Computed values

With DFT-r2SCAN, we obtain for B19 MoPt a wavelength of the dip in reflectivity of 550 nm and a R at the reflectance dip of 57 %. With DFT-r2SCAN, we obtain for tetragonal SrPdZnGe2 [I-4m2, No. 119] a wavelength of the dip in reflectivity of 720 nm and a R at the reflectance dip of 34 %. With DFT-r2SCAN, we obtain for tetragonal Sc5ZrIn4 [P4/mmm, No. 123] a wavelength of the dip in reflectivity of 650 nm and a R at the reflectance dip of 47 %. Calculations on rhombohedral Sc8Ge3BiTe4 [R-3m, No. 166] with DFT-r2SCAN yield a wavelength of the dip in reflectivity of 520 nm and a R at the reflectance dip of 37 %. With DFT-r2SCAN, we obtain for tetragonal Sc2ZrAs2 [P4/mbm, No. 127] a wavelength of the dip in reflectivity of 460 nm and a R at the reflectance dip of 39 %. Calculations on orthorhombic ScNi2Al4 [Pnma, No. 62] with DFT-r2SCAN yield a wavelength of the dip in reflectivity of 570 nm and a R at the reflectance dip of 47 %. Calculations on tetragonal Sr2Cu4GeP3 [P-4m2, No. 115] with DFT-r2SCAN yield a wavelength of the dip in reflectivity of 500 nm and a R at the reflectance dip of 29 %. With DFT-r2SCAN, we obtain for tetragonal MoRh2Cu [I4/mmm, No. 139] a wavelength of the dip in reflectivity of 610 nm and a R at the reflectance dip of 59 %.